Calculated properties

FePd2Se6 [C2/m, No. 12] / r2SCAN+rVV10 / magnetic moment: 0.00 μB per formula unit
HS2O3Cl3 [P1, No. 1] / r2SCAN+rVV10 / magnetic moment: 0.00 μB per formula unit
Mn2ScSbO6 [P1, No. 1] / r2SCAN+U / magnetic moment: 0.00 μB per formula unit
MnFeNiGa [F-43m, No. 216] / TM / magnetic moment: 4.02 μB per formula unit
Gd2CoAl4Sn2 [I4/mmm] / DFT (r2SCAN) / magnetic moment: 0.00 μB per formula unit
PbThO4 [P21, No. 4] / HSE06+D3 / magnetic moment: 0.00 μB per formula unit
PtCu8 [I4/mmm, No. 139] / DFT (r2SCAN) / magnetic moment: 0.00 μB per formula unit
ThMgAlH [P-6m2, No. 187] / DFT (r2SCAN) / magnetic moment: 0.00 μB per formula unit
La4NpN5 [I4/mmm, No. 139] / DFT (r2SCAN) (remark: the magnetic order is undecided) / magnetic moment: 3.13 μB per formula unit
wolframite-type MgWO4 / DFT (r2SCAN) / magnetic moment: 0.00 μB per formula unit
ThFeP2 [P4/nmm, No. 129] / DFT (r2SCAN) / magnetic moment: 0.00 μB per formula unit
fergusonite HoTaO4 [C2/c, No. 15] / hybrid DFT (HSE06) (remark: 4f moments left out) / magnetic moment: 0.00 μB per formula unit
LuZnHfN3 [R3m] / r2SCAN+rVV10 / magnetic moment: 0.00 μB per formula unit
Hf3Cu2AuIn3 [I-4m2, No. 119] / DFT (r2SCAN) / magnetic moment: 0.00 μB per formula unit
Ni5VO4(BO3)2 [Pmc21, No. 26] / r2SCAN+U / magnetic moment: 0.00 μB per formula unit
ReFe2Si3 [Cmmm, No. 65] / DFT (r2SCAN) (remark: another spin order may be lower) / magnetic moment: 4.46 μB per formula unit
GdLaN2 [R-3m, No. 166] / hybrid DFT (HSE06) / magnetic moment: 7.0 μB per formula unit
PtMnTe4 [P2/m] / r2SCAN+SOC (remark: not the ground state) / magnetic moment: 3.43 μB per formula unit
CaCu2TeBr2 [P-3m1, No. 164] / HSEsol / magnetic moment: 0.00 μB per formula unit
K2IrS2 [Immm, No. 71] / DFT (r2SCAN) / magnetic moment: 0.00 μB per formula unit
La2TiMnO6 [Fm-3m, No. 225] / DFT-PBE (remark: other calculations of this phase find no net moment) / magnetic moment: 1.06 μB per formula unit
RbNa9Pt14Cu5Au [C2/m, No. 12] / DFT (r2SCAN) / magnetic moment: 0.00 μB per formula unit
thortveitite-type In2Ge2O7 / hybrid DFT (HSE06) / magnetic moment: 0.00 μB per formula unit
Ti6Co5Ir [Immm, No. 71] / DFT-PBEsol / magnetic moment: 4.80 μB per formula unit
CsNa4Au [I4/mcm, No. 140] / DFT (r2SCAN) / magnetic moment: 0.00 μB per formula unit
BaSnTe2 [R-3m, No. 166] / r2SCAN+rVV10 / magnetic moment: 0.00 μB per formula unit
KCaPt2P2 [Imm2] / DFT (r2SCAN) / magnetic moment: 0.00 μB per formula unit
TiGaO3 [R3c, No. 161] / DFT-PBE (remark: another spin order may be lower) / magnetic moment: 1.00 μB per formula unit
FePtNi6 [P4/mmm, No. 123] / DFT-PBE / magnetic moment: 6.95 μB per formula unit
BaGeAs2O6 [R-3, No. 148] / hybrid DFT (HSE06) / magnetic moment: 0.00 μB per formula unit
MnGe2O6 [P42/mnm, No. 136] / r2SCAN+U / magnetic moment: 3.00 μB per formula unit
Tm3Ni6Zn2 [Im-3m] / DFT (r2SCAN) (remark: 4f moments left out) / magnetic moment: 0.00 μB per formula unit